DFT results

Task: estimate the r²SCAN result for LaPtBN (space group P4/nmm, No. 129).
Answer: unsigned quadrupole coupling constant (QCC) of B 1.66 MHz, highest nuclear quadrupole resonance frequency of boron 0.831 MHz, electric field gradient (EFG) V_zz at nitrogen nuclei -1.48 ×10²¹ V/m², EFG asymmetry (N) 0.00, unsigned quadrupole coupling constant (QCC) of N 0.729 MHz and highest nuclear quadrupole resonance frequency of nitrogen 0.547 MHz

Q: What does r²SCAN+U give for Ni2Si(P2O7)2 (space group C2/c, No. 15) (600 K)?
A: The a-axis lattice thermal conductivity of a single 100 nm grain is 1.8 W m⁻¹ K⁻¹, the phonon thermal conductivity in the b direction inside one 100 nm grain is 1.8 W m⁻¹ K⁻¹ and the lattice thermal conductivity along the c axis within a single 100 nm grain is 1.9 W m⁻¹ K⁻¹.

Task: estimate the HSE06 result for Sc on Hf's site next to Ta on Hf's site in HfO2 (space group Pca21) (remark: some electrons of Sc_Hf–Ta_Hf(-8) may be the host's own; Sc_Hf–Ta_Hf(-8) may not be converged; some electrons of Ta_Hf(-5) may be the host's own; Ta_Hf(-5) may not be converged).
Answer: binding energy of the complex for Sc_Hf′ + Ta_Hf′′′′′ + 2 e⁻ ⇌ (Sc_Hf–Ta_Hf)′′′′′′′′ (isolated defects minus complex) -0.38 eV

Q: What does r²SCAN+rVV10 give for Rb2AgAsSe4 (space group Fddd, No. 70)?
A: The ΔH_f is -0.7 eV per atom.

Task: estimate the r²SCAN+rVV10 result for Cs2PdI6 (space group I4/mmm, No. 139).
Answer: average volume per atom 40 Å³/atom

Q: What does r²SCAN give for La2Zn4AlSi3 (space group P-4m2, No. 115)?
A: The partial DOS of La 5d states at E_F per eV and La atom is 0.52, the partial DOS of La 4f states at E_F per eV and La atom is 0.12, the partial DOS of Zn 3d states at E_F per eV and Zn atom is 0.010, the partial DOS of Al 3p states at E_F per eV and Al atom is 0.26 and the partial DOS of Si 3p states at E_F per eV and Si atom is 0.14.

Task: estimate the r²SCAN with HSE06 band edges result for an oxygen vacancy in ordered Ge0.25Si0.75O2 (space group P3221, No. 154) (Wyckoff 6c, x = 0.21, y = 0.64, z = 0.8, in the chemical potential limit that most favors the defect) (remark: further charges may be stable).
Answer: formation energy in the +2 charge state with the Fermi level at the valence band maximum -2.88 eV, formation energy in the +1 charge state with the Fermi level at the valence band maximum 0.97 eV and formation energy in the 0 charge state with the Fermi level at the valence band maximum 2.89 eV

Task: estimate the r²SCAN+rVV10 result for C9H6N6 (space group P-1, No. 2).
Answer: conduction-band effective mass 4.70 m_0

Q: What does PBEsol give for Na3TaSSe3 (space group R3m, No. 160)?
A: The orientationally averaged electronic relative permittivity ε_r,∞ is 2.484, the zero-frequency electronic refractive index (directional average) is 1.576 and the birefringence (n_e − n_o) is -0.020.

Q: What does HSE06 give for MoNi3Al2 (space group P4/mmm, No. 123) (remark: without LO-TO splitting)?
A: The highest-frequency Γ mode without LO–TO splitting is 330 1/cm.

Q: What does r²SCAN give for MnCo5 (space group Cmmm, No. 65)?
A: The ε_2 at 0.5 eV excluding the intraband (Drude) term is 60, the ε_2 at 0.75 eV excluding the intraband (Drude) term is 28, the ε_2 at 1 eV excluding the intraband (Drude) term is 20, the ε_2 at 1.25 eV excluding the intraband (Drude) term is 16, the ε_2 at 1.5 eV excluding the intraband (Drude) term is 15 and the ε_2 at 2 eV excluding the intraband (Drude) term is 21.

Task: estimate the HSE06 result for ordered AgInTe1.5S0.5 (space group C2, No. 5).
Answer: theoretical smallest valence-to-conduction band separation at the same k-point 1.06 eV

Task: estimate the r²SCAN+U+rVV10 result for LiTlMn2Cl6 (space group C2/c, No. 15).
Answer: electric field gradient (EFG) V_zz at lithium nuclei -0.05 ×10²¹ V/m², EFG asymmetry (Li) 0.60, unsigned quadrupole coupling constant (QCC) of Li 0.049 MHz, highest nuclear quadrupole resonance frequency of lithium 0.026 MHz, electric field gradient (EFG) V_zz at thallium nuclei -8.34 ×10²¹ V/m² and EFG asymmetry (Tl) 0.72

Q: What does r²SCAN+SOC give for RbBr2Cl (space group R3m, No. 160)?
A: The energy separation of the spin-split valence bands is 0.00 meV and the conduction-band spin splitting is 0.00 meV.

Task: estimate the r²SCAN+rVV10 result for YZnInSe3 (space group Cmcm, No. 63).
Answer: modulus of elasticity in shear 12.2 GPa, Young modulus 32.5 GPa, transverse contraction ratio 0.33, ρ 5.36 g/cc, bulk modulus 30.1 GPa and universal anisotropy 18

Task: estimate the DD-RSH-CAM result for an oxygen vacancy in Y2ZnO4 (space group C2/m, No. 12) (lattice site 4i, frac. coords [0.08, 0, 0.65]) (remark: further charges may be stable).
Answer: (+2/+1) CTL above the VBM 4.67 eV, (+2/+1) CTL below the CBM 1.36 eV, (+1/0) CTL above the VBM 5.34 eV and donor ionization energy (+1/0) 0.69 eV

Q: What does r²SCAN give for a (100)-oriented surface of HfNbPd (space group P4/nmm, No. 129) (8.5 Å thin film)?
A: The γ_surf is 2.3 J m-2.

Task: estimate the HSE06+SOC result for hole carriers in BaTi(AsO4)2 (space group C2/m, No. 12).
Answer: Seebeck coefficient S at T = 600 K and doping concentration 1e+18 cm⁻³ 770 μV/K, Seebeck coefficient S at T = 600 K and doping concentration 1e+19 cm⁻³ 572 μV/K, Seebeck coefficient S at T = 600 K and doping concentration 1e+20 cm⁻³ 374 μV/K and Seebeck coefficient S at T = 600 K and doping concentration 1e+21 cm⁻³ 177 μV/K

Task: estimate the r²SCAN+rVV10 result for C10H21Br2N3 (space group P21, No. 4).
Answer: average Bader volume of C 9.5 Å^3, average Bader volume of H 6.1 Å^3, average Bader volume of N 11.0 Å^3 and average Bader volume of Br 44.0 Å^3

Q: What does r²SCAN give for alpha-quartz-type BeF2?
A: The elastic stiffness C11 is 49.6 GPa, the elastic stiffness C12 is 9.9 GPa, the elastic stiffness C13 is 8.1 GPa, the elastic stiffness C33 is 66.7 GPa, the elastic stiffness C44 is 34.4 GPa and the elastic stiffness C14 is -8.7 GPa.

Q: What does r²SCAN give for Pt5AgZn4 (space group P4/mmm, No. 123)?
A: The ε_2 at 3 eV excluding the intraband (Drude) term is 10 and the ε_2 at 5 eV excluding the intraband (Drude) term is 5.7.

Task: estimate the r²SCAN with HSE06 band edges result for nitrogen substituting for selenium in ordered Ba0.5Sr0.5ZnOSe (space group P3m1, No. 156) (Wyckoff 1b, x = 1/3, y = 2/3, z = 0.21, at the chemical potential limit most favourable to the defect).
Answer: formation energy for E_F in the middle of the band gap 2.38 eV

Q: What does r²SCAN+rVV10 give for LaAg2Cl5 (space group C2/c, No. 15)?
A: The average Bader volume of Ag is 19.7 Å^3, the average Bader volume of La is 20.8 Å^3 and the average Bader volume of Cl is 30.3 Å^3.

Task: estimate the r²SCAN result for W2GaP (space group P4mm) (on the lattice of W2SiP).
Answer: theoretical band gap E_g 0.0 eV